{"formula": "Ge2 Li1 Sr2(20-1) surface", "sg": "C2/m, no. 12", "xc": "DFT (r2SCAN)", "remark": "on (20−1), N next to Sr, H to Ge and Sr", "Ea(NH3* dissociation, r2SCAN) [eV]": 0.70, "r2SCAN transition-state energy for NH3 dissociation [eV]": -0.054}
{"formula": "orthorhombic Ni2Ge(100) surface", "xc": "DFT (r2SCAN)", "remark": "on (100), next to Ni", "Ea(NH3* dissociation, r2SCAN) [eV]": 1.65, "DFT-r2SCAN reaction barrier for NH3 dissociation starting from the free molecule and clean surface [eV]": 0.53, "r2SCAN transition-state energy for NH3 dissociation [eV]": 0.532}